Crystal; Space group; System; Functional; Coefficient of the T-linear term in the electronic heat capacity [mJ/(mol K²)]
MnAl6Ge2; P-62m; cell parameters taken from MnAl6Sn2; PBEsol+DMFT; 26.514